First-principles data

compound & space group & case & functional & result & measured \\
\hline
La$_3$Ni$_4$Al$_2$ (100) surface & C2/m & outermost layer Ni, subsurface La and, on the other side, outermost layer La, subsurface Ni & DFT-r2SCAN & avg. surface energy γ$_s$ 1.08 J/m^2; azimuthally averaged mean surface stress (tensile > 0) 0.7 N/m & - \\
CeSb & P4/mmm & - & r²SCAN+rVV10 & V$_{zz}$(Sb) 20.1 ×10²¹ V/m²; Sb quadrupolar coupling constant C$_Q$ (absolute value) 264 MHz; position of the highest-frequency peak in the antimony NQR spectrum 79.2 MHz & - \\
2H-TaS$_2$ & P6$_3$/mmc & - & optB86b-vdW & density 6.94 g/cc; energy relative to competing phases 5 meV/atom; D(E$_F$) 0.83 per eV per atom & density 6.86 g/cm³ (hexagonal) \\
β-SbO$_2$ (111) surface & - & outermost layer O, subsurface O, O and SbO & DFT-r2SCAN & isotropic part of the surface stress tensor (positive for tension) -0.4 N/m & - \\